Simulation summary

We ran r2SCAN+rVV10 with HSE06 band edges on the P63/mcm Sc5Ge3(10-10)/Pmc21 AlInN2(100) [wurtzite (11-20)] interface (remark: this method failed a lab check: a barrier's change between two metals on one substrate) and found that its φ_Bn is 0.44 eV and its φ_Bp is 2.08 eV.
When La3Ni4Si2 in C2/m, #12 is calculated with r2SCAN meta-GGA, the volume-normalized absorption cross section of a small nanosphere in water (400–700 nm) is 17 μm²/μm³ and the volume-normalized absorption cross section of a small nanosphere in water (700–1350 nm) is 5.8 μm²/μm³.
We ran DFT (PBEsol) on AgCuSn8 in C222, #21 and found that its volume per atom is 24 Å³ per atom.
When BF5Sr in C2/c, #15 is calculated with r2SCAN meta-GGA (remark: has imaginary modes), the most negative phonon frequency is -20 1/cm, the ω_max is 1160 1/cm and the frequency of the uppermost LO branch as q → 0 is 1160 1/cm.
When C16H13BrO2 in Cc, #9 is calculated with r2SCAN+rVV10, the distance to the convex hull is 231 meV/atom, the atomization energy per atom is 5.11 eV atom⁻¹ and the crystallographic density D_x is 1.74 g cm⁻³.
We ran r2SCAN+U on CrMg14MnO16 in Pmmm, #47 and found that its distance to the convex hull is 47 meV/atom and its crystallographic density D_x is 3.83 g cm⁻³.
We ran DFT (PBEsol) on H6NaOsSc in F-43m, #216 (at 8 GPa) and found that its wavenumber of the lowest-lying optical phonon at the Brillouin zone centre (negative if imaginary) is 213.1 1/cm.
We ran HSE06+SOC on n-type carriers in C4N5Rb in P21/c, #14 (remark: The electrons are so heavy that they may hop rather than move in bands, which the calculation assumes) and found that its absolute Seebeck coefficient S(T = 900 K) at doping level N = 1e+18 cm⁻³ is -755 uV/K, its absolute Seebeck coefficient S(T = 900 K) at doping level N = 1e+19 cm⁻³ is -556 uV/K, its absolute Seebeck coefficient S(T = 900 K) at doping level N = 1e+20 cm⁻³ is -357 uV/K and its absolute Seebeck coefficient S(T = 900 K) at doping level N = 1e+21 cm⁻³ is -154 uV/K.
When C2221 Y3TaO7(100) on F-43m GaSb(110) is calculated with r2SCAN+rVV10 with HSE06 band edges, the valence band offset of Y3TaO7 with respect to GaSb is -3.45 eV and the conduction band offset of Y3TaO7 with respect to GaSb is 1.00 eV.
When FeGe2RhY in P4/nmm, #129 (double counting: fixed, bands: pbesol, kelvin: 600) is calculated with PBEsol+DMFT at 600 K with a fixed double counting, paramagnetic, the DMFT gap in the paramagnetic phase is 0.0 eV, the DMFT mass enhancement 1/Z is 3.10, the DMFT Sommerfeld coefficient C_el/T per formula unit is 29.9 mJ/(mol K²), the largest PM-state long-lived site magnetic moment along one axis calculated with DMFT is 1.60 μB and the maximum instantaneous local moment along a single axis (DMFT) is 2.28 μB.
When Cu7Pd in Fm-3m, #225 is calculated with r2SCAN meta-GGA, the R at λ = 450 nm is 60 %, the R at λ = 550 nm is 67 %, the R at λ = 633 nm is 71 % and the R at λ = 650 nm is 71 %.
When P7Sn in P21/c, #14 is calculated with r2SCAN shifted to the HSE06 gap, the calculated excess of the optical onset over the energy gap is 0.58 eV, the direct absorption onset at α = 10 μm⁻¹ is 1.84 eV, the direct optical absorption coefficient α at λ = 589 nm is 14 per μm and the ideal PCE at 0.5 μm absorber thickness (direct transitions only) is 18.4 %.
When Tl2PbSiO4 in Pmn21 is calculated with r2SCAN+rVV10, the principal EFG component V_zz at the Tl site is -20.6 ×10²¹ V/m², the η of the EFG at Tl is 0.36, the principal EFG component V_zz at the Pb site is -23.8 ×10²¹ V/m², the η of the EFG at Pb is 0.10, the principal EFG component V_zz at the Si site is -1.97 ×10²¹ V/m² and the η of the EFG at Si is 0.90.
We ran r2SCAN meta-GGA on TmCuPb in P63mc and found that its mean Tm Bader volume is 16.7 Å^3, its mean Cu Bader volume is 17.9 Å^3 and its mean Pb Bader volume is 30.1 Å^3.
We ran r2SCAN meta-GGA on Pt2RhZn8 in Immm, #71 and found that its ħω_p is 5.46 eV, its root-mean-square Fermi velocity is 7.17 ×10⁵ m/s, its product of resistivity and mean free path is 12.7 ×10⁻¹⁶ Ω m², its min. plasma freq. is 3.63 eV, its maximum plasma frequency is 6.69 eV and its ρ_0λ along the best axis is 9.27 ×10⁻¹⁶ Ω m².
When an In-for-Ga substitution complexed with an O-for-As substitution (InGa–OAs) in zinc blende gallium arsenide is calculated with HSE06 hybrid DFT (remark: shallow levels aren't counted), the highest stable charge state is 1 e and the minimum stable charge is -1 e.
We ran r2SCAN meta-GGA on IrMgO6Sr3 in R-3c, #167 and found that its one-dimensional rms displacement of Sr atoms at 0 K is 0.038 Å, its one-dimensional rms displacement of Mg atoms at 0 K is 0.052 Å, its one-dimensional rms displacement of Ir atoms at 0 K is 0.026 Å and its one-dimensional rms displacement of O atoms at 0 K is 0.057 Å.
We ran r2SCAN shifted to the HSE06 gap on AlB3CaO7 in Cmme, #67 and found that its direct absorption onset at α = 1 μm⁻¹ is 7.50 eV, its calculated excess of the optical onset over the energy gap is 0.25 eV, its direct absorption onset at α = 10 μm⁻¹ is 9.41 eV, its direct optical absorption coefficient α at λ = 589 nm is 0.00 per μm and its ideal PCE at 0.5 μm absorber thickness (direct transitions only) is 0.0 %.
When lithium orthoniobate in C2/m, #12 is calculated with r2SCAN meta-GGA, the electron mass parallel to the b-axis is 0.57 m₀, the electron effective mass along a direction 5° from [100] is 2.1 m₀ and the effective electron mass at 5° to the ab-plane normal is 25 m₀.
When Dy2HgO4 in C2/m, #12 is calculated with HSE06 hybrid DFT (remark: 4f levels left out), the calculated minimum vertical gap between the valence and conduction bands is 3.78 eV, the calculated band gap with SOC is 3.68 eV and the calculated smallest direct gap including spin–orbit coupling (SOC) is 3.78 eV.
When Sr2MnNbO6 in C2/m is calculated with r2SCAN+U, the minimum manganese–oxygen bond distance d_min is 1.92 Å, the minimum niobium–oxygen bond distance d_min is 1.96 Å and the minimum strontium–oxygen bond distance d_min is 2.58 Å.
When hafnium ditelluride in P63mc, #186 is calculated with r2SCAN+rVV10, the B/G ratio is 1.58, the speed of longitudinal sound waves is 2.54 km/s, the transverse sound velocity is 1.49 km/s, the average acoustic velocity is 1.65 km/s, the Debye temperature θ_D is 156 K and the κ_ph,min is 0.31 W/m-K.
When amorphous SiO2/largely crystalline HfO2 with an oxide layer of 50% Al and 50% Tm is calculated with r2SCAN meta-GGA (remark: a learned potential made the glass), the V_th shift is -0.088 V, the increase in total thickness (Δd) is 2.242 Å and the formation energy E_f per cation (crystalline oxide reference) is 0.296 eV.
We ran r2SCAN meta-GGA on InPdPtY in P63mc, #186 and found that its bulk modulus is 122 GPa.
We ran r2SCAN+SOC on HfTi2Te4 in C2/m and found that its spin magnetization is 0.11 T.
We ran r2SCAN meta-GGA on IrMn2 in Cmcm, #63 and found that its E_f is -0.4 eV atom⁻¹.
When amorphous Si29.1Al3.5Mg2.1O65.4 is calculated with r2SCAN+rVV10 (remark: a learned potential made the glass), the mean Born effective charge of aluminum is 2.65 e, the mean Born effective charge of magnesium is 1.99 e, the mean Born effective charge of oxygen is -1.62 e and the mean Born effective charge of silicon is 3.18 e.
When SiYZn in P63/mmc, #194 is calculated with r2SCAN meta-GGA, the occupation n_4d per Y atom is 2.3, the E_F-referenced center of mass of the occupied Y 4d partial DOS is -2.22 eV, the occupation n_3d per Zn atom is 9.9, the E_F-referenced center of mass of the occupied Zn 3d partial DOS is -7.78 eV, the occupation n_3p per Si atom is 3.6 and the E_F-referenced center of mass of the occupied Si 3p partial DOS is -2.82 eV.
We ran r2SCAN meta-GGA on DyPt4In in F-43m and found that its ε″ (interband, 0.5 eV) is 88, its ε″ (interband, 0.75 eV) is 34, its ε″ (interband, 1 eV) is 29, its ε″ (interband, 1.25 eV) is 26, its ε″ (interband, 1.5 eV) is 30 and its ε″ (interband, 2 eV) is 27.
We ran r2SCAN+rVV10 on C12H12Cu3N8 in P-1, #2 and found that its density of states effective mass for electrons is 14 m₀, its effective DOS N_c (T = 300 K) is 1.4e+21 cm⁻³, its energy of the next same-spin conduction band above the lowest conduction band is 1.99 eV, its E_CBM(opposite spin) − E_CBM is 2.02 eV, its valence-band hole effective mass is 2.2 m₀ and its in-plane effective mass of holes is 3.8 m₀.
We ran WC on S2SeSn3 in C2/c, #15 and found that its volume per atom is 24 Å³ per atom.
We ran r2SCAN+rVV10 with HSE06 band edges on an Au-on-Y antisite defect (AuY) in Au3Bi4Y3 in I-43d, #220 (in the growth that favours it most) (remark: further charges may be stable) and found that its formation energy with the Fermi level at midgap is 1.68 eV.